Simulation summary

Formula, Space group, System, Method, Remark, Result, experiment
monoclinic AlCaF2HNaO5P, P21/m, -, DFT (r2SCAN), -, volume 10.8 Å³ per atom, -
orthorhombic Al2Ir2RhSnY3, Amm2, -, DFT (r2SCAN), -, "electrons per atom (filled shells, Y 4d) 2.1; band centre from the Fermi level (filled shells, Y 4d) -2.70 eV; electrons per atom (filled shells, Rh 4d) 8.5; band centre from the Fermi level (filled shells, Rh 4d) -2.62 eV; electrons per atom (filled shells, Ir 5d) 8.2; band centre from the Fermi level (filled shells, Ir 5d) -2.61 eV", -
monoclinic MnO7P2, P21/c, -, r2SCAN+U, -, electron density of states mass 1.3 m_e; effective density of conduction states at 300 K 3.9e+19 per cm³; distance to the next conduction band of its spin 0.14 eV; distance to the conduction bottom of the other spin 0.06 eV; hole mass 5.9 m_e; hole density of states mass 6.0 m_e, -
monoclinic AlSe, C2/m, at 300 K, r2SCAN+rVV10, -, median speed (heat carriers along the worst direction) 0.93 km/s; median lifetime (heat carriers along the worst direction) 36 ps, -
cubic Al2F6Hg, Fd-3m, -, DFT (r2SCAN), -, volume 12.9 Å³ per atom, -
cubic In2O3, -, magnesium–vacancy complex (MgIn–VIn), hybrid DFT (HSE06), -, net spin moment (charge 0) 2 μB; net spin moment (charge -1) 1 μB; net spin moment (charge -3) 1 μB, -
rhombohedral LiRhTe2, R-3m, -, PET-MAD-S 1.6 (machine-learned potential), -, formation energy -0.63 eV per atom, -
KLiMgO2, C2/m, "neutral Li-on-K antisite, 30-atom cell, from the pure elements", SCAN, doubtful: it includes the strain energy of another functional's geometry, formation energy -0.06 eV, -
monoclinic Ce2K3Se6Th, C2/m, -, r2SCAN+rVV10, -, field gradient Vzz (Th) 5.04 ×10²¹ V/m²; field gradient's asymmetry (Th) 0.01; quadrupole coupling size (Th) 379 MHz; highest NQR line (Th) 114 MHz, -
V6CrRu, Pm-3, -, DFT (r2SCAN), -, "electrons per atom (filled shells, V 3d) 3.9; band centre from the Fermi level (filled shells, V 3d) -1.60 eV; electrons per atom (filled shells, Cr 3d) 5.1; band centre from the Fermi level (filled shells, Cr 3d) -1.77 eV; electrons per atom (filled shells, Ru 4d) 7.3; band centre from the Fermi level (filled shells, Ru 4d) -2.98 eV", -
monoclinic FeK2P2S6, P21/c, -, DFT (r2SCAN), without LO-TO splitting, highest zone-center phonon 609 cm⁻¹, -
orthorhombic AgTaO3, Cmcm, -, hybrid DFT (HSE06), -, "least vertical distance from the electrons' band to the next, near its edge, in HSE06, up to 5 eV 0.01 eV", -
VB2 on diamond(001), -, -, r2SCAN with HSE06 band edges, this method failed its lab check, electron barrier 4.35 eV; hole barrier 0.95 eV, -
monoclinic tetrathiafulvalene (C6H4S4), -, -, PET-MAD-S 1.6+D3(BJ) (machine-learned potential), -, lowest optical phonon at the zone centre (negative if imaginary) 33.62 cm⁻¹, -
orthorhombic Br2CrO2V, Pmm2, -, r2SCAN+U+rVV10, -, energy above hull 43 meV/atom; density 4.60 g/cm³, -
orthorhombic Bi2Co2Hf7, Imm2, -, DFT (r2SCAN), -, states at the Fermi level 0.74 per eV per atom, -
NiAg3In2, P2/m, -, hybrid DFT (HSE06), -, lowest optical phonon at the zone centre (negative if imaginary) 55.95 cm⁻¹, -
monoclinic Br4CoCsTl, P21/m, -, r2SCAN+U+rVV10, -, nearest neighbours (Co–Br) 2.40 Å; nearest neighbours (Tl–Br) 3.27 Å; nearest neighbours (Cs–Br) 3.53 Å, -
ceria (CeO2), Fm-3m, "(111) face, 6.2 Å film", r2SCAN+SOC, -, surface electron affinity 4.47 eV, CeO2 (Fm-3m): surface electron affinity 4 eV (from conduction band minimum versus vacuum)
monoclinic Ba4Ge2O, P21/m, -, DFT (r2SCAN), -, plasma frequency 0.77 eV; rms Fermi velocity 2.21 ×10⁵ m/s; resistivity times mean free path 202 ×10⁻¹⁶ Ω m²; lowest plasma frequency 0.54 eV; highest plasma frequency 0.89 eV; resistivity times mean free path along best axis 150 ×10⁻¹⁶ Ω m², -
beta-GaSe, -, -, r2SCAN+rVV10, -, mean Bader charge (Ga) 0.73 e; mean Bader charge (Se) -0.73 e, -
ZrSi2/AlGaAs2(110) stack, -, -, r2SCAN with HSE06 band edges, this method failed a lab check: a barrier's change between two contacts on one III–V crystal; this method failed a lab check: a barrier's change between two nitrides or other such compounds on Si or Ge, electron barrier 0.810 eV; hole barrier 0.929 eV, -
Sr2MgBi2, Cmc21, -, r2SCAN+rVV10, -, "rms displacement at 298 K (Sr, a) 0.114 Å; rms displacement at 298 K (Sr, b) 0.131 Å; rms displacement at 298 K (Sr, c) 0.154 Å; rms displacement at 298 K (Mg, a) 0.110 Å; rms displacement at 298 K (Mg, b) 0.125 Å; rms displacement at 298 K (Mg, c) 0.140 Å", -
Ti3Pd2Al3, Immm, -, DFT (r2SCAN), -, colour CIELAB (L*) 79; colour CIELAB (a*) 0.00; colour CIELAB (b*) 5; colour CIELAB (C*) 5, -